First-principles data

r2SCAN shifted to the HSE06 gap run on AmGeO (R-3m) finished: n(E ⊥ c) at 589 nm = 3.03, refractive index along the c axis at 589 nm = 3.50